{"compound": "BaCrMn₃As₃", "space_group": "Cmme, #67", "method": "r²SCAN", "ΔH_f [eV per atom]": -0.71}
{"compound": "shandite-type Ni₃Sn₂S₂", "space_group": "R3̄m, #166", "method": "PBE", "ΔH_f [eV per atom]": -0.39}
{"compound": "spinel Y₂ZnS₄", "method": "r²SCAN", "ΔH_f [eV per atom]": -1.94}
{"compound": "ordered MgSe₀.₇₅S₀.₂₅", "space_group": "Pm3̄m, #221", "method": "PET-OMAD-S (machine-learned potential)", "ΔH_f [eV per atom]": -1.31}
{"compound": "PbGaSiH", "space_group": "P3m1", "method": "PBEsol", "ΔH_f [eV per atom]": 0.23}
{"compound": "Li2CuGe", "space_group": "F-43m", "method": "MS2", "remark": "doubtful: it includes the strain energy of another functional's geometry", "ΔH_f [eV per atom]": -0.31}
{"compound": "Tb₂Ni₂Cd", "space_group": "Cmmm, #65", "method": "r²SCAN", "ΔH_f [eV per atom]": -0.45}
{"compound": "LaHfIr2", "space_group": "Cmcm", "method": "r²SCAN+rVV10", "ΔH_f [eV per atom]": -0.84}
{"compound": "HgTl₂Sb", "space_group": "P4/nmm, #129", "method": "r²SCAN", "ΔH_f [eV per atom]": 0.01}
{"compound": "GdHgCd₂", "space_group": "Cmcm, #63", "method": "r²SCAN", "ΔH_f [eV per atom]": -0.36}
{"compound": "CsBi₂ClF₆", "space_group": "Amm2, #38", "method": "r²SCAN+rVV10", "ΔH_f [eV per atom]": -2.57}
{"compound": "Th₃Ir₂AuAl₃", "space_group": "P6̄2m, #189", "system": "treated as non-magnetic", "method": "r²SCAN", "ΔH_f [eV per atom]": -0.91}